{"formula": "Au4N3Cl3", "sg": "#5", "xc": "DFT (PBEsol)", "unit-cell volume (20 atoms) [Å³]": 373.8}
{"formula": "InBPAs", "sg": "#46", "xc": "PET-OMat-S (machine-learned potential)", "unit cell volume (Z = 8) [Å³]": 620.7}